Simulation summary

chalcopyrite magnesium germanium arsenide, cobalt incorporated on the germanium sublattice, 1 out of 10 by LDA => net spin magnetisation per cell 1 μ_B, highest spin magnetic moment among all atomic sites 0.890 μ_B
In4PAs2Sb [#82], neutral interstitial arsenic, 32-atom simulation cell by r2SCAN => net spin magnetisation per cell 0.926 μ_B, highest spin magnetic moment among all atomic sites 0.261 μ_B